Simulation summary

Sr5O4 [Pmmn] was studied in r2SCAN, where its volumetric mass density equals 4.45 g cm⁻³, its decomposition energy (negative if stable) equals 33 meV/atom, its cohesion energy equals 4.87 eV atom⁻¹ and its density of states at the Fermi level equals 0.13 per eV per atom.